DFT results

formula & symmetry & case & functional & remark & result \\
\hline
GaZn$_{2}$PdSc$_{4}$ & R-3m, No. 166 & - & DFT-r2SCAN & - & states at the Fermi level 0.57 per eV per atom \\
Zn2Hg2SSe3 & P3m1 & +2.4% biaxial strain in the (0001) plane & DFT-HSE06 & - & theoretical smallest direct gap 0.802 eV; energy relative to the unstrained cell 8.921 meV/atom; mean in-plane stress, positive in tension 2.327 GPa \\
Ge$_{2}$Ta$_{2}$O$_{7}$ & Cmc2$_{1}$, No. 36 & - & DFT-r2SCAN & has imaginary modes & most imaginary phonon frequency -184 cm-1; highest phonon frequency 923 cm-1 \\
AgPd$_{2}$Ba$_{3}$ & R-3c, No. 167 & - & DFT-r2SCAN & - & shear modulus 11.7 GPa; Young's modulus 31.6 GPa; Poisson ratio 0.35; density 6.17 g/cm³; hydrostatic bulk modulus 34.7 GPa; universal anisotropy index 0.66 \\
CuRu$_{2}$ & P-6m2, No. 187 & - & DFT-r2SCAN & - & lowest optical phonon at the zone centre (negative if imaginary) 59.58 cm⁻¹ \\
C14 Al$_{2}$Hf & P6$_{3}$/mmc, No. 194 & - & DFT-PBEsol & - & volume 16.9 Å³ per atom \\
copper gallium diselenide (101) covered by Ag$_{2}$BaGeS$_{4}$(100) & - & - & r2SCAN+rVV10 & - & work of separation 0.574 J/m²; shortest distance across 2.23 Å; interface dipole -0.164 eV \\
Al$_{6}$Ba$_{2}$O$_{11}$ & Pnnm, No. 58 & - & DFT-r2SCAN & - & electron Frohlich coupling 2.49; electron polaron binding 150 meV; electron polaron mass 0.70 m_e; hole Frohlich coupling 18.9; mean longitudinal polar phonon 58 meV \\
MoNi7 & Fm-3m & - & TM & - & magnetic moment 0.24 μB per atom \\
MnMg$_{6}$Se$_{8}$ & Fm-3m, No. 225 & - & DFT-r2SCAN & - & theoretical band gap 0.48 eV \\
Fm-3m BaF2(111) on Cmcm CsCuO(010), fit 4 & - & - & r2SCAN+rVV10 & - & work of separation 0.258 J/m²; shortest distance across 2.74 Å; interface dipole 1.40 eV \\
C$_{32}$H$_{32}$CuN$_{2}$O$_{10}$ & P-1, No. 2 & - & r2SCAN+rVV10 & - & electrons per atom (filled shells, N 2p) 3.6; band centre from the valence band top (filled shells, N 2p) -5.50 eV; electrons per atom (filled shells, H 1s) 0.6; band centre from the valence band top (filled shells, H 1s) -6.11 eV; electrons per atom (filled shells, Cu 3d) 9.3; band centre from the valence band top (filled shells, Cu 3d) -2.24 eV \\
Zr$_{2}$Sc$_{3}$MgN$_{6}$ & C2/m, No. 12 & - & DFT-r2SCAN & - & interband ε2 (3 eV) 4.4; interband ε2 (5 eV) 5.7 \\
Ti$_{3}$N$_{2}$ & R-3c, No. 167 & - & r2SCAN+DMFT at 600 K with no U on the anions & - & weight of the conductivity under 0.5 eV by DMFT, as a share of the bands' 97 %; daylight transmittance of a 10 nm film by DMFT 27.9 %; solar absorptance of a metal's flat surface by DMFT 47 %; absorption coefficient at 633 nm by DMFT 59.4 per μm; reflectance at 633 nm by DMFT 52 %; paramagnet's gap in DMFT's optics 0.0 eV \\
TaYSr$_{2}$O$_{6}$ & P2$_{1}$/c, No. 14 & N$_{\mathrm{O}}$ center, site 4e at 0.35 0.23 0.04 & DFT-HSE06 & further charges may be stable & transition level above valence band (+3/+2) 1.27 eV; transition level below conduction band (+3/+2) 4.21 eV; transition level above valence band (+2/0) 1.96 eV; transition level below conduction band (+2/0) 3.51 eV; transition level above valence band (0/-1) 2.19 eV; transition level below conduction band (0/-1) 3.29 eV \\
In$_{2}$(C$_{2}$O$_{4}$)(SeO$_{3}$)$_{2}$·4H$_{2}$O & P-1, No. 2 & electrons & HSE06 + spin-orbit coupling & The electrons are so heavy that they may hop rather than move in bands, which the calculation assumes & Seebeck coefficient at 900 K (doping 1e+18 per cm³) -748 μV/K; Seebeck coefficient at 900 K (doping 1e+19 per cm³) -550 μV/K; Seebeck coefficient at 900 K (doping 1e+20 per cm³) -350 μV/K; Seebeck coefficient at 900 K (doping 1e+21 per cm³) -142 μV/K \\
PtCuLa$_{4}$Ra$_{2}$O$_{10}$ & Cmmm, No. 65 & - & DFT-r2SCAN & - & electron density of states mass 16 m_e; effective density of conduction states at 300 K 1.6e+21 per cm³; distance to the next conduction band of its spin 1.27 eV; distance to the conduction bottom of the other spin 1.22 eV; hole mass 3.5 m_e; hole density of states mass 5.9 m_e \\
Zn impurity on the Ga site at the Pd(001)/GaAs(001) interface & - & 1.56×10¹⁴ per cm² & DFT-HSE06 & an idealized interface; the same calculation in r2SCAN failed its lab check on Si and Ge & energy relative to the main interface site (in place of Ga, in the interior of GaAs) 0.55 eV; energy relative to the main interface site (in place of Ga, in the third atomic layer of GaAs) 0.00 eV \\
Ag$_{2}$GeP$_{2}$ & I-42d, No. 122 & - & HSE06 + spin-orbit coupling & - & undoped Seebeck coefficient (300 K) 25 μV/K; undoped Seebeck coefficient (600 K) -5 μV/K; undoped Seebeck coefficient (900 K) -18 μV/K \\
P2/c GdTaO4(11-1) on P21/c HfO2(11-1) & - & - & r2SCAN+rVV10 & - & work of separation 2.09 J/m²; shortest distance across 1.93 Å; interface dipole -0.30 eV \\
NiCoHfSi$_{3}$ & R3m, No. 160 & +0.5% biaxial strain in the (0001) plane & DFT (LDA) & - & density of states within about 0.2 eV of the Fermi level 0.364 states/eV per atom; energy relative to the unstrained cell 0.517 meV/atom; mean in-plane stress, positive in tension 1.346 GPa \\
Ga$_{5}$Pd$_{3}$Ca$_{2}$ & Ibam, No. 72 & - & DFT-r2SCAN & - & states at the Fermi level 0.38 per eV per atom \\
Sc6FeZn5 & Immm & - & SG4 & - & density of states within about 0.4 eV of the Fermi level 0.713 states/eV per atom \\
Hg$_{3}$FrF$_{9}$ & P6/mmm, No. 191 & - & DFT-r2SCAN & - & theoretical band gap with spin-orbit coupling 0.00 eV \\